First-principles data

Fe2TlS2 (space group I4/mmm, no. 139) was studied in PBEsol+DMFT, where its electronic heat capacity coefficient γ equals 4.405 mJ/(mol K²).
VCoGe (space group P63/mmc, no. 194) was studied in PBEsol+DMFT, where its electronic heat capacity coefficient γ equals 11.697 mJ/(mol K²).
NbCo2Al3 (space group P4/mmm) was studied in PBEsol+DMFT, where its electronic heat capacity coefficient γ equals 10.860 mJ/(mol K²).
Rh5Pt4 (space group I4/mmm, no. 139) was studied in PBEsol+DMFT, where its electronic heat capacity coefficient γ equals 43.614 mJ/(mol K²).
Within PBEsol+DMFT, a slab model of the (10-10) surface of Ti6SnSb2 (thickness: approx. 12 Å, indexing: ordered cell) is found to have an electronic heat capacity coefficient γ of 51.723 mJ/(mol K²).
Zr2Nb2SnGe (space group Cmcm, no. 63) was studied in PBEsol+DMFT, where its electronic heat capacity coefficient γ equals 8.166 mJ/(mol K²).
Sr2PdGa3 (space group P-6m2, no. 187) was studied in PBEsol+DMFT, where its electronic heat capacity coefficient γ equals 9.594 mJ/(mol K²).
NbVAu8 (space group Cmmm, no. 65) was studied in PBEsol+DMFT, where its electronic heat capacity coefficient γ equals 22.93 mJ/(mol K²).
BaSrNi2Zn2Ge4 (space group C222) (at 8 GPa) was studied in PBEsol+DMFT, where its electronic heat capacity coefficient γ equals 12.90 mJ/(mol K²).
Within PBEsol+DMFT, La5PdSn2 (space group I4/mmm, no. 139) is found to have an electronic heat capacity coefficient γ of 21.144 mJ/(mol K²).
Within PBEsol+DMFT, TiV3In2Ge2 (space group P3m1, no. 156) is found to have an electronic heat capacity coefficient γ of 23.872 mJ/(mol K²).
Y7CoIrTe2 (space group Cm) was studied in PBEsol+DMFT, where its electronic heat capacity coefficient γ equals 22.40 mJ/(mol K²).
MgZrCo (space group Cmcm, no. 63) was studied in PBEsol+DMFT, where its electronic heat capacity coefficient γ equals 5.202 mJ/(mol K²).
CaRuZn (space group Imma, no. 74) was studied in PBEsol+DMFT, where its electronic heat capacity coefficient γ equals 4.470 mJ/(mol K²).
Within PBEsol+DMFT, TaMoN (space group P4/nmm, no. 129) is found to have an electronic heat capacity coefficient γ of 1.779 mJ/(mol K²).
Within PBEsol+DMFT, HfFeIrIn (space group F-43m) (-1.2% biaxial strain in the (110) plane) is found to have an electronic heat capacity coefficient γ of 2.508 mJ/(mol K²).
Experimentally, TiC (B1 (NaCl type), Fm-3m) at ambient pressure has a Sommerfeld coefficient of 0.51 mJ/(mol K²). titanium(IV) carbide (TiC) (space group P63/mmc, no. 194) (external pressure of 8 GPa) was studied in PBEsol+DMFT, where its electronic heat capacity coefficient γ equals 1.344 mJ/(mol K²).
MoHf2C3 (space group P3m1) was studied in PBEsol+DMFT, where its electronic heat capacity coefficient γ equals 10.722 mJ/(mol K²).
Within PBEsol+DMFT, a 2D sheet of Mo2VSe6 (space group Cm, no. 8) (number of layers: 1) is found to have an electronic heat capacity coefficient γ of 41.706 mJ/(mol K²).
Ta2Nb2AsP7 (space group P1, no. 1) was studied in PBEsol+DMFT, where its electronic heat capacity coefficient γ equals 1.12 mJ/(mol K²).
Within PBEsol+DMFT, Cu2Ni4Pd (space group Cm, no. 8) is found to have an electronic heat capacity coefficient γ of 98.49 mJ/(mol K²).
Within PBEsol+DMFT, the (001) surface of HfCoSi (space group Pnma) (3.5 Å film) is found to have an electronic heat capacity coefficient γ of 6.858 mJ/(mol K²).
Sc2FeAlC (space group P4/mmm) was studied in PBEsol+DMFT, where its electronic heat capacity coefficient γ equals 9.405 mJ/(mol K²).
Mg2NiAu4 (space group I4/mmm, no. 139) was studied in PBEsol+DMFT, where its electronic heat capacity coefficient γ equals 7.420 mJ/(mol K²).
Within PBEsol+DMFT, a slab model of the (111) surface of Ni6Zn2N (thickness ≈ 12 Å, indices referred to the ordered cell, Cu substituted for the outermost Ni) is found to have an electronic heat capacity coefficient γ of 18.513 mJ/(mol K²).
Within PBEsol+DMFT, the (11-20) surface of SrPdSb (space group P-6m2) (11.3 Å film) is found to have an electronic heat capacity coefficient γ of 4.593 mJ/(mol K²).
LaMn2AlGaGe (space group P4mm, no. 99) was studied in PBEsol+DMFT, where its electronic heat capacity coefficient γ equals 47.658 mJ/(mol K²).
Within PBEsol+DMFT, γ-TiAl (space group P4/mmm) is found to have an electronic heat capacity coefficient γ of 5.846 mJ/(mol K²).
V2Ir3Cd (space group P4/mmm) was studied in PBEsol+DMFT, where its electronic heat capacity coefficient γ equals 17.478 mJ/(mol K²).
Measurements on unstrained FeB (Pnma) find a Sommerfeld coefficient of 10.33 mJ/(mol K²). FeB (space group Pnma) (on the lattice of VB) was studied in PBEsol+DMFT, where its electronic heat capacity coefficient γ equals 20.76 mJ/(mol K²).
IrNiO4 (space group I41md, no. 109) was studied in PBEsol+DMFT, where its electronic heat capacity coefficient γ equals 16.710 mJ/(mol K²).
Within PBEsol+DMFT, Fe7Al (space group Fm-3m) is found to have an electronic heat capacity coefficient γ of 192.96 mJ/(mol K²).